compound & space group & functional & nearest-neighbour spacing d(Si–Si) [Å] & d$_{NN}$(In–Si) [Å] & d$_{NN}$(Sr–Si) [Å] & d$_{NN}$(Sr–In) [Å] \\
\hline
Sr4InSi3 & Pmm2 & r²SCAN & 2.56 & 2.70 & 3.28 & 3.35 \\